First-principles data

Q: What does VASP (PBEsol) give for AlAs (Be doping 10^17.2/cm³, Te doping 10^19.1/cm³, growth temp. 900°C, anion share 0.1)?
A: The log10 of the solubility per cm³ is 19.38 and the supersaturation is -0.408 eV.

Q: What does VASP (PBEsol with hybrid band edges) give for 20% MoSe2-alloyed MoTe2:Ti (N_Ti = 10^18.85 cm⁻³, T_growth = 760 °C, anion share = 0.8)?
A: The log10 of the solubility per cm³ is 19.13 and the supersaturation is -0.106 eV.